Simulation summary

DFT-r2SCAN gives Cu2NiSn (space group Fm-3m) a magnetic moment of 0.00 μB per formula unit.

r2SCAN+rVV10 predicts that LiPo2Sc2Te2 (space group R-3m) has a net moment per formula unit of 0.00 μB.